r2SCAN shifted to the HSE06 gap run on HgCrTeO₆ in C2/c finished: refractive index at 589 nm at 22° to the c axis = 2.07, n (λ = 589 nm, E at 23° to b) = 2.21, index of refraction at 35° to the a-axis for a wavelength of 589 nm = 2.23
r2SCAN shifted to the HSE06 gap run on BaSiN₂ in Pnma finished: refractive index along the a axis at 589 nm = 2.37, refractive index along the b axis at 589 nm = 2.38, nc(589 nm) = 2.36
r2SCAN+U shifted to the HSE06 gap run on ZnV₃O₇ in Pnma finished: refractive index along the a axis at 589 nm = 2.21, refractive index along the b axis at 589 nm = 2.11, nc(589 nm) = 2.01
r2SCAN shifted to the HSE06 gap run on PrCdSbO in P4/nmm finished: index of refraction at 589 nm for light polarized perpendicular to the c-axis = 4.18, nc(589 nm) = 3.81